HfZrSnC (P6̄m2) by DFT (r2SCAN) -> second-order elastic constant C11 251 GPa, second-order elastic constant C12 66.6 GPa, second-order elastic constant C13 97.8 GPa, second-order elastic constant C33 255 GPa, second-order elastic constant C44 98.5 GPa
La₄NiFe₃O₁₂ (P1̄) by r²SCAN+U -> second-order elastic constant C11 294 GPa, second-order elastic constant C12 122 GPa, second-order elastic constant C13 136 GPa, second-order elastic constant C22 239 GPa, second-order elastic constant C23 110 GPa, second-order elastic constant C33 249 GPa
Mg₂AgGa₂Al₂ (C2/m) by DFT (r2SCAN) -> second-order elastic constant C46 1.7 GPa
Li₃SbS₄ (I4̄2m) by DFT (r2SCAN) -> second-order elastic constant C11 42.5 GPa, second-order elastic constant C12 24.1 GPa, second-order elastic constant C13 26.9 GPa, second-order elastic constant C33 42.5 GPa, second-order elastic constant C44 21.3 GPa, second-order elastic constant C66 19.4 GPa
CaCr3(BO3)4 (R32) by r²SCAN+U -> second-order elastic constant C11 381 GPa, second-order elastic constant C12 160 GPa, second-order elastic constant C13 109 GPa, second-order elastic constant C33 211 GPa, second-order elastic constant C44 68.0 GPa, second-order elastic constant C14 35.4 GPa
C₈H₁₂F₆N₄O₆S₂Zn (P1̄) by r²SCAN+rVV10 -> second-order elastic constant C44 6.0 GPa, second-order elastic constant C55 7.8 GPa, second-order elastic constant C66 3.2 GPa, second-order elastic constant C14 -0.1 GPa, second-order elastic constant C15 0.6 GPa, second-order elastic constant C16 -1.8 GPa
BaMg2Ag4 (I4/mmm) by DFT (r2SCAN) -> second-order elastic constant C11 90.5 GPa, second-order elastic constant C12 45.2 GPa, second-order elastic constant C13 27.8 GPa, second-order elastic constant C33 89.9 GPa, second-order elastic constant C44 18.6 GPa, second-order elastic constant C66 14.8 GPa
CuCrO₂ (C2/m) by r²SCAN+U -> second-order elastic constant C44 31.9 GPa, second-order elastic constant C55 32.0 GPa, second-order elastic constant C66 76.4 GPa, second-order elastic constant C15 4.6 GPa, second-order elastic constant C25 -2.7 GPa, second-order elastic constant C35 0.7 GPa
TiZnIn₂ (P4/mmm) by DFT (r2SCAN) -> second-order elastic constant C11 170 GPa, second-order elastic constant C12 54.6 GPa, second-order elastic constant C13 57.8 GPa, second-order elastic constant C33 167 GPa, second-order elastic constant C44 51.7 GPa, second-order elastic constant C66 56.1 GPa
Ba₂IrAgN (P4/mmm) by r²SCAN+rVV10 -> second-order elastic constant C11 106 GPa, second-order elastic constant C12 23.0 GPa, second-order elastic constant C13 30.6 GPa, second-order elastic constant C33 316 GPa, second-order elastic constant C44 20.2 GPa, second-order elastic constant C66 15.7 GPa
LaPtSn₂ (P2₁/m) by DFT (r2SCAN) -> second-order elastic constant C46 5.3 GPa
LiIO4 (P21/c) by DFT (r2SCAN) -> second-order elastic constant C44 15.3 GPa, second-order elastic constant C55 17.5 GPa, second-order elastic constant C66 16.9 GPa, second-order elastic constant C15 -3.1 GPa, second-order elastic constant C25 1.7 GPa, second-order elastic constant C35 -10.7 GPa
Bi₆MgO₄(AsO₄)₄ (P1̄) by DFT (r2SCAN) -> second-order elastic constant C11 139 GPa, second-order elastic constant C12 18.7 GPa, second-order elastic constant C13 37.6 GPa, second-order elastic constant C22 120 GPa, second-order elastic constant C23 42.9 GPa, second-order elastic constant C33 78.6 GPa
NiIr₃ (Pmmm) by DFT (r2SCAN) -> second-order elastic constant C11 633 GPa, second-order elastic constant C12 221 GPa, second-order elastic constant C13 161 GPa, second-order elastic constant C22 506 GPa, second-order elastic constant C23 239 GPa, second-order elastic constant C33 589 GPa
Ba₂SrYS₄ (P2/m) by r²SCAN+rVV10 -> second-order elastic constant C11 103 GPa, second-order elastic constant C12 30.0 GPa, second-order elastic constant C13 43.6 GPa, second-order elastic constant C22 102 GPa, second-order elastic constant C23 45.0 GPa, second-order elastic constant C33 99.9 GPa
La₂Pd₂Si (Immm) by DFT (r2SCAN) -> second-order elastic constant C44 16.6 GPa, second-order elastic constant C55 23.1 GPa, second-order elastic constant C66 36.5 GPa
Y2ZrTe4 (C2/m) by r²SCAN+rVV10 -> second-order elastic constant C44 20.6 GPa, second-order elastic constant C55 18.2 GPa, second-order elastic constant C66 45.6 GPa, second-order elastic constant C15 -1.0 GPa, second-order elastic constant C25 4.4 GPa, second-order elastic constant C35 9.0 GPa
Ti₃O₃N₂ (Cm) by DFT (r2SCAN) -> second-order elastic constant C46 0.7 GPa
V3Fe4 (R-3) by DFT (r2SCAN) -> second-order elastic constant C15 6.5 GPa
cubic inverse Heusler Mn2RhSn (F-43m) by DFT (r2SCAN) (remark: elastically unstable) -> second-order elastic constant C11 124 GPa, second-order elastic constant C12 130 GPa, second-order elastic constant C44 89.1 GPa
Ba₂Au₆Ge (P3̄m1) by DFT (r2SCAN) -> second-order elastic constant C11 81.2 GPa, second-order elastic constant C12 57.5 GPa, second-order elastic constant C13 60.3 GPa, second-order elastic constant C33 113 GPa, second-order elastic constant C44 23.4 GPa, second-order elastic constant C14 3.2 GPa
WRh₂Pt₄ (C2/m) by DFT (r2SCAN) -> second-order elastic constant C11 425 GPa, second-order elastic constant C12 237 GPa, second-order elastic constant C13 191 GPa, second-order elastic constant C22 412 GPa, second-order elastic constant C23 227 GPa, second-order elastic constant C33 434 GPa
Hf3NiPt2GaAl2 (Amm2) by DFT (r2SCAN) -> second-order elastic constant C11 229 GPa, second-order elastic constant C12 137 GPa, second-order elastic constant C13 135 GPa, second-order elastic constant C22 279 GPa, second-order elastic constant C23 104 GPa, second-order elastic constant C33 280 GPa
Sn₃Sb₄ (R3̄m) by r²SCAN+rVV10 -> second-order elastic constant C11 86.6 GPa, second-order elastic constant C12 17.7 GPa, second-order elastic constant C13 35.4 GPa, second-order elastic constant C33 56.6 GPa, second-order elastic constant C44 39.3 GPa, second-order elastic constant C14 -18.6 GPa
MoNF3 (P-1) by r²SCAN+rVV10 -> second-order elastic constant C24 12.6 GPa, second-order elastic constant C25 -2.6 GPa, second-order elastic constant C26 4.6 GPa, second-order elastic constant C34 4.7 GPa, second-order elastic constant C35 -9.9 GPa, second-order elastic constant C36 -1.6 GPa
CaInGaF6 (P312) by DFT (r2SCAN) -> second-order elastic constant C11 68.1 GPa, second-order elastic constant C12 51.7 GPa, second-order elastic constant C13 22.6 GPa, second-order elastic constant C33 27.0 GPa, second-order elastic constant C44 9.0 GPa, second-order elastic constant C15 3.3 GPa
BaNbVO6 (P3) by DFT (r2SCAN) -> second-order elastic constant C11 189 GPa, second-order elastic constant C12 91.4 GPa, second-order elastic constant C13 48.5 GPa, second-order elastic constant C33 97.3 GPa, second-order elastic constant C44 32.8 GPa, second-order elastic constant C14 -5.8 GPa
CuAuZn₄ (C2/m) by DFT (r2SCAN) -> second-order elastic constant C44 42.8 GPa, second-order elastic constant C55 19.7 GPa, second-order elastic constant C66 48.5 GPa, second-order elastic constant C15 20.7 GPa, second-order elastic constant C25 -22.6 GPa, second-order elastic constant C35 -3.8 GPa
Dy2O3 (Ia-3) by DFT (r2SCAN) -> second-order elastic constant C11 231 GPa, second-order elastic constant C12 119 GPa, second-order elastic constant C44 76.5 GPa
Sr2MgAg4Zn3 (P-4m2) by DFT (r2SCAN) -> second-order elastic constant C11 68.2 GPa, second-order elastic constant C12 37.0 GPa, second-order elastic constant C13 51.3 GPa, second-order elastic constant C33 70.5 GPa, second-order elastic constant C44 20.7 GPa, second-order elastic constant C66 15.0 GPa
Sc₄HfAl₃ (P4/mmm) by DFT (r2SCAN) -> second-order elastic constant C11 127 GPa, second-order elastic constant C12 44.1 GPa, second-order elastic constant C13 75.3 GPa, second-order elastic constant C33 92.0 GPa, second-order elastic constant C44 94.2 GPa, second-order elastic constant C66 75.5 GPa
NiRu₃P₈ (P2/m) by DFT (r2SCAN) -> second-order elastic constant C11 367 GPa, second-order elastic constant C12 155 GPa, second-order elastic constant C13 93.8 GPa, second-order elastic constant C22 242 GPa, second-order elastic constant C23 72.1 GPa, second-order elastic constant C33 443 GPa